crystal; symmetry; functional; electronic heat capacity coefficient γ [mJ/(mol K²)]
MgSc2Ni; P4/mmm; PBEsol+DMFT; 7.888